At the r²SCAN level, Ag3 Se2 Ta1 Te2 [Cmm2, No. 35] (remark: signs depend on the cell's orientation) shows a NLO coefficient d31 of -9.80 pm/V, a NLO coefficient d33 of 8.54 pm/V and a NLO coefficient d32 of 1.24 pm/V.
At the r2SCAN+rVV10 level, Au3 Cl4 Cs8 [C2/m, No. 12] shows an average atomic basin volume of cesium from Bader analysis of 43.6 Å³, an average atomic basin volume of gold from Bader analysis of 50.7 Å³ and an average atomic basin volume of chlorine from Bader analysis of 40.9 Å³.
According to HSE06 + SOC, CB electrons in double perovskite Ca3TeO6 has a maximum power factor divided by relaxation time at 300 K with a Seebeck coefficient magnitude of at least 100 μV/K of 3.1 ×10¹⁰ W/(m K² s) and a maximum power factor divided by relaxation time at 600 K with a Seebeck coefficient magnitude of at least 100 μV/K of 11 ×10¹⁰ W/(m K² s).
At the r²SCAN level, Al3 Ge2 Ir1 Y3 [P-62m, No. 189] shows a modulus of rigidity (G) of 74.5 GPa, a Young's modulus (Y) of 180 GPa, a Poisson's ratio of 0.21, a D_calc of 6.42 g/cc, a modulus of hydrostatic compression of 102 GPa and an elastic anisotropy (universal index) of 0.37.
According to LDA, Ba2 H2 S1 [P-3m1, No. 164] has a lowest optical phonon frequency at Γ (imaginary shown as negative) of 75.03 1/cm.
According to r²SCAN, La1 Ni9 Si4 [I4/mcm, No. 140] has a heat of formation of -0.58 eV atom⁻¹.
At the TM level, Nb5Mo [Cmmm] shows a N(E) within ~0.2 eV of EF of 1.262 states/eV per atom.
According to r²SCAN, InNbTeO5(TeO3) [Pca21] (at 600 K) has a Λ_median of heat-carrying phonons of 1.7 nm, a thermal-conductivity-weighted median phonon group velocity of 1.8 km/s and a thermal-conductivity-weighted median phonon lifetime of 1.1 ps.
According to r²SCAN, C4 Ti3 W1 [R-3m, No. 166] has a distance between the nearest titanium and carbon atoms of 2.15 Å and a distance between the nearest tungsten and carbon atoms of 2.17 Å.
According to r²SCAN, Au1 C2 La1 O6 [C2/c, No. 15] has a K0 of 74 GPa.
At the PET-OMAD-S (machine-learned potential) level, O4 Ti1 W1 [I4_1md, No. 109] shows a V/N of 10.8 Å³/atom.
According to HSE06@PBE, Br6 K2 Pt1 [P4/mnc, No. 128] has a theoretical E_gap of 2.38 eV.